Simulation summary

At the PBEsol level, diindium trisulfide [Imm2] shows a unit cell volume of 255.6 Å³ and a number of atoms in the cell of 10.

At the r²SCAN+rVV10 level, ThCu2Cs2Te4 [C2/m] shows a unit cell volume of 606.6 Å³ and a number of formula units Z of 2.